First-principles data

monoclinic TaW3 (P2/m, monoclinic) was studied in PBEsol+SOC, where its superconducting T_c for a Coulomb pseudopotential of 0.10 equals 0.00 K and its superconducting T_c for a Coulomb pseudopotential of 0.16 equals 0.00 K.
Within r2SCAN meta-GGA, rhombohedral HfSi5C6 (R3, rhombohedral) is found to have a calculated lowest direct band-gap energy E_dir of 2.445 eV.
Within r2SCAN meta-GGA, tetragonal LaMgSn (P4/nmm, tetragonal) is found to have an average Bader volume of La of 28.4 Å^3, an average Bader volume of Mg of 8.1 Å^3 and an average Bader volume of Sn of 49.0 Å^3.
Within MS2, cubic ordered HfRu2Sn0.25Ge0.75 (Pm-3m, cubic) is found to have a calculated lowest direct band-gap energy E_dir of 0.236 eV.
tetragonal SrZn2SnSi (I4mm, tetragonal) was studied in r2SCAN meta-GGA, where its Fermi-level DOS including spin-orbit effects equals 0.18 per eV per atom.
tetragonal Sc2AuIn (P4/mmm, tetragonal) (at 1 gigapascals) was studied in DFT-LDA, where its minimum optical phonon frequency ω_min at the Γ point (imaginary modes negative) equals 79.64 cm-1.
Within r2SCAN meta-GGA, orthorhombic PbZrS3 (Pnma, orthorhombic) is found to have a per-atom electron population of the occupied Pb(6s) states of 1.9, a band center ε_6s − E_VBM of occupied Pb states of -6.65 eV, a per-atom electron population of the occupied Pb(6p) states of 1.5, a per-atom electron population of the occupied Zr(4d) states of 2.5, a per-atom electron population of the occupied S(3p) states of 4.7 and a band center ε_3p − E_VBM of occupied S states of -2.13 eV.
Gd_Y in hexagonal Y2Fe3Si (P6_3/mmc, hexagonal) (sublattice concentration 1/12) was studied in r2SCAN meta-GGA, where its density of states within about 0.4 eV of the Fermi energy equals 0.836 states/eV per atom, its spin polarization near E_F equals -62.62 %, its total spin magnetic moment of the cell equals 42.65 μB and its largest atomic spin magnetic moment equals 6.686 μB.
Within DFT (PBEsol), cubic Al2RuCu (Fm-3m, cubic) is found to have an elastic tensor component C44 of 111.6 GPa, an unscreened plasma energy averaged over polarisation directions of 6.442 eV, a product of resistivity and electron mean free path, averaged over directions of 8.896 10⁻¹⁶ Ω m² and a Poisson's ratio (Hill) of 0.354.
Within HSE06 hybrid DFT, triclinic Sr5Ca3Mn5Ti3O24 (P1, triclinic) is found to have a calculated min. direct gap of 2.08 eV.
monoclinic RbBe2P3O10 (C2/c, monoclinic) was studied in r2SCAN meta-GGA, where its Fröhlich coupling constant α for electrons equals 3.35, its electron polaron stabilization energy equals 183 meV, its electron-polaron mass m_pol equals 1.1 m_e, its hole Fröhlich coupling constant equals 21.4 and its mean LO phonon frequency ω_LO equals 52 meV.
Within HSE06 hybrid DFT, a nearest-neighbor Be_In–P_In pair in zinc blende InP (F-43m, cubic) is found to have a total magnetization for charge state q = +1 of 0 μB, a total magnetization for charge state q = 0 of 1 μB and a total magnetization for charge state q = -1 of 0 μB.